At the DFT-LDA level, PdBi2 [Pnnm, No. 58] (compare: structure) shows a DFT-LDA bandgap Eg of 0.00 eV. As measured, PdBi2 (phase not stated) has a band gap of 0 eV (a metal, no gap). According to DFT-LDA, NaAlSi2O6 jadeite (compare: mixture) has a DFT-LDA bandgap Eg of 5.62 eV.